Calculated properties

Crystal, System, Theory, Remark, Result
a-Ti33.33O66.67 (at.%), Br-on-O substitution, HSE06, this method missed its lab check; a learned potential made the glass, standard deviation over sites of the vertical level above valence band (charge 0 to +1) 0.13 eV
a-Si36.36N18.18O45.45 (at.%), O interstitial, HSE06, this method missed its lab check in oxides; a learned potential made the glass; HSE06 spreads holes too much in silica; only 3 of 6 sites gave a value, standard deviation over sites of the vertical level above valence band (charge +1 to 0) 0.90 eV
a-La20Al20O60 (at.%), electrons trapped by the film itself, HSE06, this method missed its lab check; a learned potential made the glass; only 2 of 6 sites gave a value, standard deviation over sites of the vertical level above valence band (charge -1 to -2) 0.10 eV
amorphous Sc2O3, Si on Sc's site, HSE06, this method missed its lab check; a learned potential made the glass, standard deviation over sites of the vertical level above valence band (charge -1 to 0) 0.43 eV
a-Zr18.18Al18.18O63.64 (at.%), B in an interstitial position, HSE06, this method missed its lab check; a learned potential made the glass; only 3 of 6 sites gave a value, standard deviation over sites of the vertical level above valence band (charge +2 to +3) 0.30 eV
amorphous Ta2O5, La on Ta's site, HSE06, this method missed its lab check; a learned potential made the glass; only 2 of 6 sites gave a value, standard deviation over sites of the vertical level above valence band (charge -2 to -1) 0.24 eV
a-Hf16.67Si16.67O66.67 (at.%), B in an interstitial position, HSE06, this method missed its lab check; a learned potential made the glass; only 2 of 6 sites gave a value, standard deviation over sites of the vertical level above valence band (charge +2 to +1) 0.38 eV
a-Zr33.33O66.67 (at.%), Pt in an interstitial position, HSE06, this method missed its lab check; a learned potential made the glass, standard deviation over sites of the vertical level above valence band (charge -1 to 0) 0.64 eV